{"formula": "Ba2SrTeO6", "sg": "C2/m", "xc": "DFT-r2SCAN", "binding energy of a hydrogen-like donor [meV]": 40.58, "orbital radius of a hydrogen-like donor [Å]": 11.1, "static permittivity that screens a point charge": 16.1}
{"formula": "SnSTe", "sg": "P3m1, No. 156", "case": "sheet, 3L", "xc": "r2SCAN+D3(BJ)", "cleavage energy [J/m2]": 0.3}
{"formula": "NaCuO2", "sg": "Cmcm, No. 63", "xc": "BEEF-vdW, with faces that a learned potential relaxed and DFT didn't", "formation energy of a 5 nm particle, from slabs that a learned potential relaxed and DFT didn't [eV per atom]": -0.939}
{"formula": "rocksalt NaBr", "sg": "Fm-3m, No. 225", "case": "biaxially strained by -1.5% in the (110) plane", "experiment": "unstrained NaBr (NaCl structure, Fm-3m): band gap = 7.5 eV", "xc": "GW (G₀W₀@PBE)", "calculated smallest direct gap [eV]": 6.627}
{"formula": "GdPt2Au2", "sg": "Cmmm, No. 65", "xc": "DFT-r2SCAN", "density [g/cm³]": 17.28, "cohesive energy [eV/atom]": 5.18, "states at Fermi level [per eV per atom]": 0.17}
{"formula": "YNiZn", "sg": "P-62m", "xc": "DFT-r2SCAN", "density [g/cm³]": 6.69, "energy above competing phases [meV/atom]": 12, "cohesive energy [eV/atom]": 3.84, "states at Fermi level [per eV per atom]": 0.75}
{"formula": "BaSrSiO4", "sg": "Pnma, No. 62", "xc": "DFT-r2SCAN", "density [g/cm³]": 5.09, "energy above competing phases [meV/atom]": -13, "cohesive energy [eV/atom]": 6.13}
{"formula": "ordered Si0.5Ge0.5O2", "sg": "P2_1/c, No. 14", "case": "biaxially strained by +0.75% in the (001) plane", "xc": "PET-OMat-S (machine-learned potential)", "energy relative to the unstrained cell [meV/atom]": 1.273, "mean in-plane stress, positive in tension [GPa]": 3.023}
{"formula": "Mg5CuSn3", "sg": "P3m1, No. 156", "xc": "DFT-r2SCAN", "least plasma energy over polarisations [eV]": 3.17, "share of sunlight that a flat surface absorbs [%]": 54, "plasmonic quality −ε1/ε2 at 300 nm": 0.99, "reflectance at 300 nm [%]": 66, "transmittance of daylight through a film 10 nm thick [%]": 25, "contrast of the reflectance between polarisations at 300 nm [points]": 3}
{"formula": "Ba2TiSnO6", "sg": "P4mm, No. 99", "xc": "DFT-r2SCAN", "density [g/cm³]": 6.58, "energy above competing phases [meV/atom]": -2, "cohesive energy [eV/atom]": 5.85}
{"formula": "Ta2Ir3ZnSb3", "sg": "Imm2", "xc": "DFT-HSE06", "volume [Å³/atom]": 20}
{"formula": "BiNb2S4", "sg": "R-3m, No. 166", "xc": "DFT-r2SCAN", "calculated band gap [eV]": 0.0}
{"formula": "V4Ni5Sb5", "sg": "I-4, No. 82", "xc": "DFT-r2SCAN", "energy of formation [eV/atom]": -0.2}
{"formula": "Li2O2", "sg": "Pnnm", "xc": "DFT-r2SCAN", "static permittivity": 7}
{"formula": "rhombohedral BaTiO3", "sg": "R3m, No. 160", "xc": "DFT-PBEsol", "lowest optical phonon at the zone centre (negative if imaginary) [cm⁻¹]": 163.5}
{"formula": "ordered Mg0.25Cd0.25Zn0.5S", "sg": "Amm2, No. 38", "case": "neutral vacancy on the sulfur sublattice (next to 2 Mg and 2 Zn), 32-site supercell, all Δμ = 0 relative to the elemental phases", "xc": "PET-OMat-S (machine-learned potential)", "defect formation energy [eV]": 4.0}